Simulation summary

| Crystal | Symmetry | Theory | Remark | Result |
|---|---|---|---|---|
| Y₅Zr₃Ni₁₆As₁₂ | No. 189 | PBEsol | - | ħω_p,a 0.85 eV; Drude plasma energy ħω_p in the c direction 2.4 eV |
| Ca2MnAsO6 | P21/m | HSE06 | - | magnitude of the largest Mn magnetic moment within atomic spheres 3.25 μB |
| VBSeS₃ | No. 12 | r2SCAN+rVV10 | the magnetic order is undecided | maximum local moment m_max 1.26 μB; saturation magnetic polarisation Js 0.00 T; magnitude of the spin polarization at the Fermi level 0.00 %; energy change from FM to the most stable non-FM ordering -1 meV per magnetic atom |
| PtAu₂Al₆ | No. 139 | r²SCAN | - | average volume per atom 17.8 A^3/atom |
| GaAs0.4375P0.5625/Al0.1875Ga0.8125As0.875P0.125 on AlP0.875Sb0.125(110) | - | HSE06+SOC | - | conduction band offset ΔEc (positive if lower in GaAs₀.₄₃₇₅P₀.₅₆₂₅) -0.062 eV; valence band offset ΔEv (positive if lower in Al₀.₁₈₇₅Ga₀.₈₁₂₅As₀.₈₇₅P₀.₁₂₅) -0.180 eV; theoretical band gap Eg of GaAs₀.₄₃₇₅P₀.₅₆₂₅ 1.999 eV; theoretical band gap Eg of Al₀.₁₈₇₅Ga₀.₈₁₂₅As₀.₈₇₅P₀.₁₂₅ 1.758 eV |
| CrOBr2 | Immm | HSE06 | - | theoretical electronic band gap 0.00 eV |
| Y₆In₂CO | No. 225 | r²SCAN | - | Y 4d partial density of states at the Fermi level per eV per Y atom 0.64; In 5s partial density of states at the Fermi level per eV per In atom 0.001; In 5p partial density of states at the Fermi level per eV per In atom 0.012; C 2p partial density of states at the Fermi level per eV per C atom 0.034; O 2p partial density of states at the Fermi level per eV per O atom 0.028 |
| Sc₂RhPd | No. 225 | r²SCAN | - | E_f -0.97 eV atom⁻¹ |